Calculated properties

When Sc2HfIn3 [P4/mmm] is calculated with N12, the volume of the conventional unit cell is 128.1 Å³ and the number of atoms in the cell is 6.

We ran r²SCAN on monoclinic Zr$_2$Nb$_2$Ge$_3$ [#12] and found that its volume of the conventional unit cell is 258.4 Å³ and its number of formula units Z is 2.